Task: estimate the PBEsol result for epsilon1-copper germanide [#59] (ε_[001] = -0.5%, uniaxial).
Answer: lowest optical-branch frequency at the BZ center (negative for an imaginary mode) 106.8 1/cm

Q: What does HSE06 give for CGePb2 [#186]?
A: The lowest optical-branch frequency at the BZ center (negative for an imaginary mode) is 25.34 1/cm.

Q: What does PET-MAD-S 1.6 (machine-learned potential) give for NSc2 [#186] ((11-20) plane strained biaxially by +3.6%)?
A: The lowest optical-branch frequency at the BZ center (negative for an imaginary mode) is 53.82 1/cm.

Q: What does HSE06 give for NbRh3Ga2 [P4/mmm] (on the lattice of VRh3Ga2)?
A: The lowest optical-branch frequency at the BZ center (negative for an imaginary mode) is 107.7 1/cm.

Task: estimate the r2SCAN+D3(BJ) result for InSSbSe2 [#156] (shear strain of +3% between the [11-20] and [1-100] directions).
Answer: lowest optical-branch frequency at the BZ center (negative for an imaginary mode) 36.45 1/cm

Q: What does PBEsol give for ordered In0.25Al0.75Sb [#25] (ε_[100] = +0.8%, uniaxial)?
A: The lowest optical-branch frequency at the BZ center (negative for an imaginary mode) is 43.84 1/cm.

Q: What does PET-MAD-S 1.6 (machine-learned potential) give for PdSr [#166]?
A: The lowest optical-branch frequency at the BZ center (negative for an imaginary mode) is 68.24 1/cm.

Task: estimate the HISS result for ZnGa3 [P-6m2] (on the lattice of ZnAl3).
Answer: lowest optical-branch frequency at the BZ center (negative for an imaginary mode) -37.96 1/cm

Q: What does r2SCAN give for CaIPSr [#160]?
A: The lowest optical-branch frequency at the BZ center (negative for an imaginary mode) is 63.45 1/cm, the κl,avg (300 K) is 2.197 W m⁻¹ K⁻¹, the lattice contribution to the thermal conductivity normal to the c axis at 300 K is 2.633 W m⁻¹ K⁻¹, the c-axis component of the lattice thermal conductivity tensor at 300 K is 1.326 W m⁻¹ K⁻¹ and the average lattice thermal conductivity of the isotopically pure crystal at 300 K is 2.206 W m⁻¹ K⁻¹.

Q: What does PBEsol give for Au5La [#216]?
A: The lowest optical-branch frequency at the BZ center (negative for an imaginary mode) is 34.73 1/cm.

Q: What does r2SCAN give for dimanganese arsenide [#129] (ε_[100] = +2%, uniaxial)?
A: The lowest optical-branch frequency at the BZ center (negative for an imaginary mode) is 90.88 1/cm.

Q: What does PET-OMAD-S (machine-learned potential) give for Br3HgK [#221]?
A: The lowest optical-branch frequency at the BZ center (negative for an imaginary mode) is -32.23 1/cm.

Q: What does r2SCAN give for AlCsSe3 [#9] ((001) plane strained biaxially by +1.6%)?
A: The lowest optical-branch frequency at the BZ center (negative for an imaginary mode) is 25.35 1/cm.

Task: estimate the PET-OMAD-S (machine-learned potential) result for TaTi5C3 [P31m].
Answer: lowest optical-branch frequency at the BZ center (negative for an imaginary mode) 178.1 1/cm

Q: What does r2SCAN give for Cs2MoOBr5 [I4mm] (-1.5% biaxial strain in the (001) plane)?
A: The lowest optical-branch frequency at the BZ center (negative for an imaginary mode) is 14.04 1/cm.

Task: estimate the SevenNet-0 (machine-learned potential) result for Mo4NbTi [#216].
Answer: lowest optical-branch frequency at the BZ center (negative for an imaginary mode) 44.77 1/cm

Q: What does PET-OMat-S (machine-learned potential) give for CGe3HfSi3 [#160]?
A: The lowest optical-branch frequency at the BZ center (negative for an imaginary mode) is 54.46 1/cm.

Q: What does PBEsol give for Bi6Cd4O13 [#38] (same cell size and shape as Ca4Bi6O13)?
A: The lowest optical-branch frequency at the BZ center (negative for an imaginary mode) is 44.89 1/cm, the ⟨ε∞⟩ is 6.359 and the mean long-wavelength refractive index is 2.522.

Task: estimate the HSE06+D3(BJ) result for Hf2PSe2 [#166].
Answer: lowest optical-branch frequency at the BZ center (negative for an imaginary mode) 81.08 1/cm

Q: What does PET-OMAD-S (machine-learned potential) give for GeHfO3 [#11]?
A: The lowest optical-branch frequency at the BZ center (negative for an imaginary mode) is 71.23 1/cm.

Task: estimate the r2SCAN result for Bi2WO6 [Aea2] (-1.5% uniaxial strain along [010]).
Answer: lowest optical-branch frequency at the BZ center (negative for an imaginary mode) -32.91 1/cm, ⟨ε∞⟩ 5.671 and mean long-wavelength refractive index 2.381

Q: What does SevenNet-0 (machine-learned potential) give for Mg3GeO [Pm-3m]?
A: The lowest optical-branch frequency at the BZ center (negative for an imaginary mode) is 123.7 1/cm.

Q: What does r2SCAN give for O6SSrZr [#149]?
A: The lowest optical-branch frequency at the BZ center (negative for an imaginary mode) is 52.60 1/cm, the ⟨ε∞⟩ is 3.475, the mean long-wavelength refractive index is 1.864 and the refractive index difference ne − no is -0.235.

Task: estimate the HSE06+D3 result for argon [#223] (pressure: 3 GPa) (remark: doubtful: two programs disagree under rVV10).
Answer: lowest optical-branch frequency at the BZ center (negative for an imaginary mode) 45.04 1/cm

Q: What does HSE06 give for ordered In0.75Ga0.25P0.75As0.25 [#38] ((001) plane strained biaxially by +2%)?
A: The lowest optical-branch frequency at the BZ center (negative for an imaginary mode) is 56.15 1/cm.

Task: estimate the PET-MAD-S 1.6+D3(BJ) (machine-learned potential) result for BaBeCaSb2 [#36] (pressure: 2 GPa).
Answer: lowest optical-branch frequency at the BZ center (negative for an imaginary mode) 58.24 1/cm

Q: What does rVV10 give for orthorhombic lead(II) oxide ((100) plane strained biaxially by -0.5%)?
A: The lowest optical-branch frequency at the BZ center (negative for an imaginary mode) is 57.11 1/cm.

Q: What does PBEsol give for Fe3Ga2 [#166]?
A: The lowest optical-branch frequency at the BZ center (negative for an imaginary mode) is 85.02 1/cm.

Q: What does rVV10 give for ordered Hf0.75Ti0.25Se1.25Te0.75 [#156] (pressure: 4 GPa)?
A: The lowest optical-branch frequency at the BZ center (negative for an imaginary mode) is 21.91 1/cm.

Task: estimate the r2SCAN result for indium tantalate [#12] (ε_[010] = -0.75%, uniaxial).
Answer: lowest optical-branch frequency at the BZ center (negative for an imaginary mode) 72.22 1/cm, ⟨ε∞⟩ 3.920 and mean long-wavelength refractive index 1.980

Q: What does PBEsol give for Al2HfO6Zn [#146]?
A: The lowest optical-branch frequency at the BZ center (negative for an imaginary mode) is 125.6 1/cm, the ⟨ε∞⟩ is 4.169, the mean long-wavelength refractive index is 2.042 and the refractive index difference ne − no is -0.070.

Q: What does PBEsol give for Fe4Ir [#87] (ε_[110] = +3%, uniaxial)?
A: The lowest optical-branch frequency at the BZ center (negative for an imaginary mode) is 161.9 1/cm.